## KLi2NaRb4Te4 [I-42m]
PBEsol results
electron effective mass: 0.23 m_0

## CsGdHgSe3 [Cmcm]
optB86b-vdW results
enthalpy of formation: -1.29 eV/atom